Calculated properties

1. KHfTe2 [R3m]: HISS volume of the unit cell (hexagonal axes) 370.7 Å³, number of atoms in the cell 12
2. brannerite-type ZnV2O6 [C2/m]: r²SCAN unit cell volume (18 atoms) 197.3 Å³
3. Zn₅S₃Se₂ [R3m, rhombohedral]: GGA-PBE unit-cell volume (hexagonal axes, 30 atoms) 646.0 Å³
4. β-tin Si [I41/amd]: DFT-LDA unit-cell volume 59.66 Å³, number of atoms in the cell 4
5. Zr₃TaSi₄Te₄ [I4mm, tetragonal]: r2SCAN+rVV10 unit cell volume (Z = 2) 532.5 Å³, volume per atom 22.19 Å³
6. Ca₂AuP [P2₁/m, monoclinic]: r2SCAN+rVV10 unit-cell volume (Z = 2) 186.3 Å³
7. NiPt(CN)6 [Fm-3m]: r2SCAN+rVV10 volume of the unit cell (56 atoms) 1118 Å³, volume per atom 19.97 Å³
8. Y2CaSe4 [Fd-3m]: MACE-MPA-0+D3(BJ) (machine-learned potential) volume of the unit cell (Z = 8) 1690 Å³
9. Mg₄AgSn [C2/c, monoclinic]: r²SCAN volume of the unit cell (Z = 4) 530.6 Å³
10. Ca₃TiO₄ [P1̄, triclinic]: r2SCAN+U cell volume V (24 atoms) 308.9 Å³
11. Rh₃Pt₇H₂ [R3̄m, rhombohedral]: r²SCAN unit-cell volume (hexagonal axes, 36 atoms) 460.4 Å³, volume per atom 12.79 Å³
12. NaZn₃AlS₅ [Cmc2₁, orthorhombic]: r2SCAN+rVV10 unit-cell volume (Z = 4) 827.6 Å³
13. Ti₃AlO₆ [R3, rhombohedral]: SevenNet-0 (machine-learned potential) volume of the unit cell (hexagonal axes) 305.2 Å³, number of formula units Z 3
14. LaY₂RhPd₂In₃ [Amm2, orthorhombic]: r²SCAN conventional cell volume (18 atoms) 403.4 Å³, volume per atom 22.41 Å³
15. Sr₅CaHfO₈ [Immm, orthorhombic]: MACE-MPA-0 (machine-learned potential) unit cell volume (Z = 2) 516.7 Å³
16. Cd₂HgZnSe₄ [P3m1, trigonal]: r²SCAN volume of the conventional unit cell 220.1 Å³, number of formula units Z 1
17. Ga(CH2N2)(CH4N2)(CH5PO3N2)2(PO3)(OH)2·H2O [P1]: HSE06+D3 unit cell volume (Z = 1) 446.4 Å³, volume per atom 9.300 Å³
18. Al₆N₅P [P31m, trigonal]: PET-OMAD-S (machine-learned potential) unit cell volume 140.8 Å³, number of formula units Z 1
19. AgCu₂PS₄ [I4̄2m, tetragonal]: WC conventional cell volume (Z = 2) 291.9 Å³
20. TaMo4 [I4/m]: PET-OMAD-S (machine-learned potential) cell volume V (Z = 2) 157.4 Å³, volume per atom 15.74 Å³
21. Fe₂CoNi [R3̄m, rhombohedral]: GGA-PBEsol unit cell volume (hexagonal axes) 128.9 Å³, number of atoms in the cell 12
22. Sr2ZrTiO6 [I4/m]: PET-MAD-S 1.6 (machine-learned potential) unit-cell volume 257.7 Å³, number of formula units Z 2
23. Tl₃LaY₂Te₆ [C2/m, monoclinic]: r2SCAN+rVV10 unit cell volume 844.3 Å³, number of atoms in the cell 24
24. ScHBrI [R3m, rhombohedral]: vdW-DF-cx conventional cell volume (hexagonal axes, 12 atoms) 254.4 Å³, volume per atom 21.20 Å³
25. PdCuGa2 [P4/mmm]: GGA-PBEsol unit cell volume (4 atoms) 55.22 Å³
26. Ni₂I₃Br [C2/m, monoclinic]: r2SCAN+U+rVV10 unit cell volume 688.3 Å³, number of formula units Z 4, volume per atom 28.68 Å³
27. Zr₆GaP₂ [P6̄2m, hexagonal]: r²SCAN volume of the unit cell (Z = 1) 174.3 Å³, volume per atom 19.36 Å³
28. C₃Te₂ [Cmce, orthorhombic]: rev-vdW-DF2 unit-cell volume 494.2 Å³, number of formula units Z 4
29. Ti3CrAl2 [Cmmm]: r²SCAN unit cell volume 365.3 Å³, number of formula units Z 4
30. Y₃RhAu [P1̄, triclinic]: r²SCAN unit cell volume 251.6 Å³, number of formula units Z 2
31. La₂O₃ [Pnma, orthorhombic]: MACE-MPA-0 (machine-learned potential) unit cell volume 320.3 Å³, number of atoms in the cell 20
32. BaTeS₂ [P4mm, tetragonal]: HSE cell volume V (Z = 1) 113.5 Å³